Simulation summary

Q: What does DFT (r2SCAN) give for Mg(OH)F in Pnma?
A: The cV(298 K) is 1.10 kJ/(kg K).

Task: estimate the r2SCAN+U result for NiF3 in R-3.
Answer: cV(298 K) 0.681 kJ/(kg K)

Q: What does r2SCAN+rVV10 give for NaClO₂·3H₂O in No. 2?
A: The cV(298 K) is 1.26 kJ/(kg K).

Task: estimate the DFT (r2SCAN) result for half-Heusler ZrNiSn in F-43m.
Answer: cV(298 K) 0.261 kJ/(kg K)

Q: What does r2SCAN+rVV10 give for CrPSSe₃ in No. 12?
A: The cV(298 K) is 0.381 kJ/(kg K).

Q: What does DFT (r2SCAN) give for InO₃Si in No. 162?
A: The cV(298 K) is 0.431 kJ/(kg K).

Q: What does r2SCAN+rVV10 give for AgInSe₄Sn in No. 82?
A: The cV(298 K) is 0.255 kJ/(kg K).

Q: What does r2SCAN+rVV10 give for BaF₃O₂ in No. 2?
A: The cV(298 K) is 0.576 kJ/(kg K).

Q: What does DFT (r2SCAN) give for B₂CaIrO₆ in No. 148?
A: The cV(298 K) is 0.447 kJ/(kg K).

Task: estimate the r2SCAN+rVV10 result for ClOYb in No. 166.
Answer: cV(298 K) 0.287 kJ/(kg K)

Task: estimate the DFT (r2SCAN) result for Se₄SiZn₂ in No. 121.
Answer: cV(298 K) 0.339 kJ/(kg K)

Task: estimate the r2SCAN+U result for CrSnF4 in C2/c.
Answer: cV(298 K) 0.533 kJ/(kg K)

Task: estimate the DFT (r2SCAN) result for FO₄VZr in No. 12.
Answer: cV(298 K) 0.579 kJ/(kg K)

Task: estimate the r2SCAN+rVV10 result for Bi₂MgSe₄ in No. 166.
Answer: cV(298 K) 0.223 kJ/(kg K)

Task: estimate the DFT (r2SCAN) result for FeGe₂La₆S₁₄ in No. 143.
Answer: cV(298 K) 0.355 kJ/(kg K)

Task: estimate the r2SCAN+rVV10 result for ClOSc in No. 59.
Answer: cV(298 K) 0.636 kJ/(kg K)